Calculated properties

lithium rhodium osmium oxide Li4RhOsO6 (C2) by r2SCAN => largest spin moment within a sphere 1.37 μB
Al2Ga2Au3CuTe8 (P2) by r2SCAN => lattice thermal conductivity in its best direction at 300 K by the Boltzmann equation in r2SCAN 0.42 W/(m K)